Simulation summary

Compound & Space group & Theory & Interband contribution to ε2 at 3 eV & Interband contribution to ε2 at 5 eV \\
\hline
Zr4GaC2 & Cmcm & DFT-r2SCAN & 13 & 8.8 \\